Task: estimate the r²SCAN result for RhSn (Pnma).
Answer: maximum first-shell Rh–neighbour separation r_max 2.946 Å